Crystal & Symmetry & Case & Functional & E$_{vac}$ − E$_{F}$ [eV] \\
\hline
PrCuCd & P-62m & (10-10) surface, ending in half a plane of Cd over Cu & r2SCAN meta-GGA & 3.64 \\
Nb$_{4}$GaC$_{3}$(10$\bar{1}$0) slab & P6$_{3}$/mmc & outermost layer Ga (out of Nb$_{2}$GaC$_{2}$), subsurface 2 Nb (out of Nb$_{4}$C$_{2}$), 2 C (out of Nb$_{2}$GaC$_{2}$), Nb$_{2}$Ga (out of Nb$_{2}$GaC$_{2}$), Nb$_{2}$C$_{2}$ (out of Nb$_{4}$C$_{2}$), Nb$_{2}$C$_{2}$ (out of Nb$_{2}$GaC$_{2}$) and Nb$_{2}$GaC$_{2}$ & r2SCAN meta-GGA & 3.82 \\
Sr$_{4}$Nb$_{5}$O$_{15}$(20$\bar{1}$) slab & C2/m & - & r2SCAN meta-GGA & 3.16 \\
orthorhombic molybdenum digermanide(100) slab & - & - & r2SCAN meta-GGA & 4.85 \\
CaIrIn$_{2}$(001) slab & Cmcm & - & r2SCAN meta-GGA & 3.86 \\
SrMnPdAs2 & I-4m2 & (100) surface, 8.3 Å film & DFT (PBEsol) & 4.00 \\
V2Mn3Ga & P-3m1 & (11-20) surface & r2SCAN meta-GGA & 4.55 \\
Heusler Rh2MnGe & Fm-3m & (100) surface, ending in MnGe over 2 Rh & r2SCAN meta-GGA & 3.86 \\
Heusler Ru$_{2}$FeSi(100) slab & - & outermost layer FeSi, subsurface 2 Ru & r2SCAN meta-GGA & 3.47 \\
Hf$_{2}$NbAl(221) slab & Cmcm & - & r2SCAN meta-GGA & 4.22 \\
Co$_{4}$Ni$_{3}$(011) slab & Immm & outermost layer a half-occupied layer of Ni, subsurface Ni and Co & r2SCAN meta-GGA & 4.60 \\
CoNi2 & Cmcm & (021) surface & r2SCAN meta-GGA & 4.82 \\